Computed values

We ran HISS on SiGeC$_{2}$ (No. 40) (remark: doubtful: the cell and its end members may not have kept one structure) and found that its mixing enthalpy with respect to Ama2 SiC and Ama2 GeC is 81.03 meV per atom.